Calculated properties

At the r2SCAN level, YScPdAg in P4mm shows a modulus of rigidity of 27.2 GPa, a modulus of elasticity of 74.3 GPa, a lateral contraction ratio ν of 0.36, a ρ_calc of 6.98 g/cm3, a K of 91.5 GPa and a universal anisotropic index of 0.25.
At the r2SCAN level, antiperovskite Ce3AlN in Pm-3m shows a modulus of rigidity of 47.4 GPa, a modulus of elasticity of 107 GPa, a lateral contraction ratio ν of 0.12, a ρ_calc of 6.47 g/cm3, a K of 47.4 GPa and a universal anisotropic index of 0.03.
According to r2SCAN, VRu3 in P63/mmc has a modulus of rigidity of 117 GPa, a modulus of elasticity of 309 GPa, a lateral contraction ratio ν of 0.32, a ρ_calc of 10.9 g/cm3, a K of 293 GPa and a universal anisotropic index of 0.03.
At the r2SCAN level, Rh4SnGe3 in Pm shows a modulus of rigidity of 49.6 GPa, a modulus of elasticity of 134 GPa, a lateral contraction ratio ν of 0.35, a ρ_calc of 9.66 g/cm3, a K of 132 GPa and a universal anisotropic index of 3.9.
According to r2SCAN, ErHf2Sn in Cmcm has a modulus of rigidity of 53 GPa and a modulus of elasticity of 133 GPa.
At the r²SCAN+rVV10 level, Sc2TeSe2 in Immm shows a modulus of rigidity of 31.9 GPa, a modulus of elasticity of 78.6 GPa, a lateral contraction ratio ν of 0.23, a ρ_calc of 4.70 g/cm3, a K of 46.1 GPa and a universal anisotropic index of 0.79.
At the r²SCAN+rVV10 level, CsKNaBi in P-3m1 shows a modulus of rigidity of 8.5 GPa, a modulus of elasticity of 21.0 GPa, a lateral contraction ratio ν of 0.23, a ρ_calc of 3.94 g/cm3, a K of 12.9 GPa and a universal anisotropic index of 0.10.
According to r²SCAN+U, Cu2ZnTi2Ta2O12 in P1 has a modulus of rigidity of 74 GPa and a modulus of elasticity of 193 GPa.